Simulation summary

r2SCAN+rVV10 predicts that KScGeSe3 (space group #11) has a cell volume (Z = 2) of 322.2 Å³ and a volume per atom of 26.85 Å³.
PBE+D3(BJ) gives MoAsI (space group #160) a cell volume (hexagonal axes, Z = 3) of 191.2 Å³ and a volume per atom of 21.25 Å³.
BLYP predicts that tetragonal InTe (space group I4/mcm) has a cell volume (16 atoms) of 622.1 Å³ and a volume per atom of 38.88 Å³.
DFT-PBE gives VTaO4 (space group #166) a cell volume (hexagonal axes) of 179.7 Å³, a number of formula units Z of 3 and a volume per atom of 9.982 Å³.
DFT-r2SCAN gives Cs2Ag2TiS4 (space group #21) a cell volume of 509.9 Å³ and a number of formula units Z of 2.
PET-OMAD-S+D3(BJ) (machine-learned potential) gives InAl2AsSb2 (space group #119) a cell volume (12 atoms) of 331.4 Å³.
DFT-r2SCAN predicts that LuCo2Al2 (space group P-3m1) has a cell volume of 81.45 Å³ and a number of formula units Z of 1.
r2SCAN+D3(BJ) gives Sn3SeS5 (space group #146) a cell volume (hexagonal axes) of 637.0 Å³ and a number of formula units Z of 3.
DFT-r2SCAN predicts that FeRh7Be4Al4 (space group #215) has a cell volume (Z = 1) of 191.7 Å³.
DFT-r2SCAN predicts that In8Al2As8BiSb (space group #6) has a cell volume (Z = 1) of 579.1 Å³ and a volume per atom of 28.96 Å³.
r2SCAN+U predicts that LiCrO(SO4) (space group P-1) has a cell volume (Z = 2) of 169.1 Å³.
DFT-PBEsol gives HfW3C4 (space group #12) a cell volume of 170.9 Å³ and a number of formula units Z of 2.
DFT (LDA) predicts that CuZnAlSb2 (space group Pmmm) has a cell volume (5 atoms) of 101.3 Å³.
r2SCAN+U gives Ba2NbWO6 (space group Fm-3m) a cell volume of 555.6 Å³, a number of formula units Z of 4 and a volume per atom of 13.89 Å³.
DFT (LDA) predicts that CaF2-type CoSi2 has a cell volume of 147.7 Å³ and a number of formula units Z of 4.
PET-MAD-S 1.6 (machine-learned potential) gives Cd2Ge2BiAs3 (space group C2) a cell volume (Z = 2) of 436.6 Å³ and a volume per atom of 27.29 Å³.
DFT-PBEsol predicts that Ag2Pd2SbAs (space group #99) has a cell volume of 105.7 Å³ and a number of atoms in the cell of 6.
DFT-PBEsol gives inverse perovskite Ti3InC a cell volume of 74.08 Å³, a number of formula units Z of 1 and a volume per atom of 14.82 Å³.
DFT-PBE predicts that WTaCuAl5 (space group #123) has a cell volume of 122.4 Å³ and a number of atoms in the cell of 8.
DFT-HSE06 gives Cs2TeCl4Br2 (space group #139) a cell volume (18 atoms) of 651.0 Å³.
DFT (LDA) predicts that Fe4IrPdSi2 (space group #115) (remark: doubtful: it relaxed to a cell whose proportions differ from the given one's by over 8%) has a cell volume (8 atoms) of 93.05 Å³.
DFT-r2SCAN predicts that CdTi3N2 (space group #194) has a cell volume (Z = 2) of 152.3 Å³.
PET-OMat-S (machine-learned potential) predicts that Cu2Ni2AsP (space group #99) has a cell volume of 77.43 Å³ and a number of formula units Z of 1.
DFT-r2SCAN predicts that Ti2SBr2 (space group #12) has a cell volume of 221.4 Å³ and a number of atoms in the cell of 10.